DFT results

compound; space group; functional; result
B2 CoAl; Pm-3m; revPBE; unit cell volume (2 atoms) 23.60 Å³
Cs2FeP2O7; Cc; PBE+U; "cell volume V (48 atoms) 968.2 Å³; volume per atom 20.17 Å³"
Au₆SbAsO₈; No. 195; MACE-MPA-0 (machine-learned potential); "unit-cell volume 248.5 Å³; number of atoms in the cell 16"
CuAgGaAlO₄; No. 82; GGA-PBEsol; "unit cell volume 193.0 Å³; number of formula units Z 2"
CoPd; No. 221; AM05; cell volume V (Z = 1) 25.58 Å³
AgIn₂; No. 194; HSE12s; unit-cell volume (Z = 2) 137.5 Å³
Ir₃Zn₅; No. 65; r²SCAN; cell volume (16 atoms) 218.6 Å³
CaNiO₃; No. 186; HSE; "volume of the conventional unit cell (10 atoms) 113.4 Å³; volume per atom 11.34 Å³"
Mg₂GeO₄; No. 122; MACE-MPA-0+D3(BJ) (machine-learned potential); conventional cell volume (28 atoms) 343.2 Å³
Nb₆CO₂; No. 162; r²SCAN; "cell volume V (9 atoms) 124.0 Å³; volume per atom 13.78 Å³"
Sb2S5; C2/c; GGA-PBEsol; "cell volume (28 atoms) 663.6 Å³; volume per atom 23.70 Å³"
InGa2P2As; I-4m2; PET-OMat-S (machine-learned potential); conventional cell volume (Z = 2) 283.7 Å³
Hf2Ir2Zn; P4/mbm; r²SCAN; "conventional cell volume 179.3 Å³; number of formula units Z 2"
CaFe3O5; Cmcm; GGA-PBE; "volume of the conventional unit cell 385.6 Å³; number of atoms in the cell 36"
ZrTiO4; P21/m; GGA-PBEsol; unit cell volume (12 atoms) 136.1 Å³
CsK₂LaCl₆; No. 225; r²SCAN+rVV10; "cell volume V 1698 Å³; number of atoms in the cell 40"
Ti4InSiN2; P-6m2; HSE; volume of the conventional unit cell (8 atoms) 104.8 Å³
InGa₂TeSe₂; No. 8; r²SCAN+D3(BJ)-ATM; "volume of the conventional unit cell (24 atoms) 682.4 Å³; volume per atom 28.43 Å³"
L12 Pt₃In; -; GGA-PBEsol; "conventional cell volume 63.66 Å³; number of atoms in the cell 4; volume per atom 15.91 Å³"
B2AsN; P-4m2; MACE-MPA-0+D3(BJ) (machine-learned potential); "unit cell volume 37.96 Å³; number of formula units Z 1; volume per atom 9.491 Å³"
Li₂TeCl₆; No. 162; r²SCAN; "conventional cell volume 203.0 Å³; number of formula units Z 1"
fcc PrH₃; -; r²SCAN; "volume of the conventional unit cell 165.3 Å³; number of formula units Z 4"
NbCrN; No. 129; PET-MAD-S 1.6 (machine-learned potential); "conventional cell volume 67.05 Å³; number of atoms in the cell 6"
ZnTe; F-43m; PET-MAD-S 1.6 (machine-learned potential); "unit cell volume (Z = 4) 228.3 Å³; volume per atom 28.54 Å³"